First-principles data

compound & symmetry & system & functional & remark & result \\
\hline
HfS2 & R-3m & Al on the Hf site (Al_Hf) & HSE & further charges may be stable & trap level E_t − E_v (+1/-1) 0.26 eV; trap depth E_c − E_t (+1/-1) 1.56 eV \\
InCo2Y(001) & Pmma & 7.1 Å film & HISS & - & computed VBM–CBM gap 0.00 eV \\